| compound | space group | functional | result |
|---|---|---|---|
| K<sub>2</sub>CdTe<sub>2</sub> (potassium cadmium telluride) | Ibam, orthorhombic | DFT-PBEsol | unit cell volume (20 atoms) 746.0 Å³ |
| PdOsS<sub>3</sub> (palladium osmium sulfide) | P2/m, monoclinic | r²SCAN+rVV10 | unit cell volume 1342 Å³; number of atoms in the cell 80 |
| Ba<sub>2</sub>ZnF<sub>6</sub> (barium zinc fluoride) | I4/mmm, tetragonal | DFT (LDA) | unit cell volume 253.9 Å³; number of formula units Z 2 |
| PtSnWSe6 | P3m1 | rev-vdW-DF2 | unit cell volume (Z = 1) 205.8 Å³; volume per atom 22.87 Å³ |
| WFe7Al12Si10 | R3 | DFT (r2SCAN) | unit cell volume (hexagonal axes, 90 atoms) 1227 Å³ |
| B2 CoGa | - | PET-OMAD-S (machine-learned potential) | unit cell volume 22.91 Å³; number of atoms in the cell 2 |
| Ge<sub>2</sub>SiO<sub>6</sub> | Cmc2<sub>1</sub>, orthorhombic | r²SCAN+rVV10 | unit cell volume (36 atoms) 385.9 Å³ |
| In<sub>2</sub>TeS<sub>4</sub> | P4<sub>2</sub>/mcm, tetragonal | DFT (r2SCAN) | unit cell volume 399.7 Å³; number of atoms in the cell 14 |